DFT results

With r²SCAN, we obtain for Sr2TlIn (space group Fm-3m) (no spin) a density of 6.11 g/cm³, a cohesive energy of 2.55 eV/atom and a states at Fermi level of 0.482 per eV per atom.
Calculations on Ta2CSe2 (space group P-3m1) with r2SCAN+rVV10 yield a density of 10.21 g/cm³, an energy above competing phases of -68 meV/atom, a cohesive energy of 6.83 eV/atom and a states at Fermi level of 0.16 per eV per atom.
When HfGeTe (P4/nmm) is measured, the density is 9.88 g/cm³ (tetragonal, X-ray density). With r2SCAN+rVV10, we obtain for HfGeTe (space group P4/nmm, tetragonal) a density of 9.90 g/cm³, an energy above competing phases of 18 meV/atom, a cohesive energy of 5.19 eV/atom and a states at Fermi level of 0.12 per eV per atom.
With r2SCAN+rVV10, we obtain for Ba2CuP2 (space group C2/m) a density of 4.50 g/cm³, an energy above competing phases of 225 meV/atom, a cohesive energy of 3.95 eV/atom and a states at Fermi level of 0.51 per eV per atom.
With PBEsol, we obtain for WCrN2 (space group P63/mmc, hexagonal) a density of 12.06 g/cm³, a mean distance to the nearest neighbour of 2.086 Å, a lattice constant a of 2.803 Å, a lattice constant c of 10.68 Å and a mean distance from Cr to its 6 nearest neighbours of 2.074 Å.
Calculations on Cu2GaTe2I (space group I-4m2) with r2SCAN+rVV10 yield a density of 5.94 g/cm³ and a cohesive energy of 3.22 eV/atom.
Calculations on Li2MnOS (space group I212121) with r²SCAN yield a density of 2.92 g/cm³ and a cohesive energy of 3.97 eV/atom.
With PBEsol, we obtain for Zn4TeO3 (space group P-43m, cubic) a density of 6.036 g/cm³, a mean distance to the nearest neighbour of 2.103 Å, a lattice constant a of 4.936 Å, a mean distance from Te to its 4 nearest neighbours of 2.461 Å and a mean distance from O to its 4 nearest neighbours of 2.052 Å.
With r2SCAN+rVV10, we obtain for CaMg4ZnP4 (space group P3m1, trigonal) a density of 2.75 g/cm³, an energy above competing phases of 29 meV/atom and a cohesive energy of 3.42 eV/atom.
Calculations on ScAl(OH)6 (space group R-3, rhombohedral) with r2SCAN+rVV10 yield a density of 2.70 g/cm³, an energy above competing phases of 4 meV/atom and a cohesive energy of 4.80 eV/atom.
Calculations on YPt4Ge12 (space group Im-3, cubic) with r²SCAN yield a density of 8.99 g/cm³, an energy above competing phases of 57 meV/atom, a cohesive energy of 4.66 eV/atom and a states at Fermi level of 0.52 per eV per atom.
Calculations on LiMgGa (space group Cmcm, orthorhombic) with r²SCAN yield a density of 3.21 g/cm³, an energy above competing phases of 58 meV/atom, a cohesive energy of 2.25 eV/atom and a states at Fermi level of 0.29 per eV per atom.
Calculations on Cu2AlBSe4 (space group Pc) with r²SCAN yield a density of 5.19 g/cm³ and a cohesive energy of 3.92 eV/atom.
With r²SCAN, we obtain for CdVF6 (space group R-3, rhombohedral) a density of 4.20 g/cm³, an energy above competing phases of -19 meV/atom and a cohesive energy of 4.27 eV/atom.
Calculations on ZnPt3O4 (space group Cmmm, orthorhombic) (no spin) with r²SCAN yield a density of 11.74 g/cm³, a cohesive energy of 4.43 eV/atom and a states at Fermi level of 0.11 per eV per atom.
Calculations on LiInBr4 (space group I-4) with r2SCAN+rVV10 yield a density of 3.92 g/cm³, an energy above competing phases of 45 meV/atom and a cohesive energy of 2.90 eV/atom.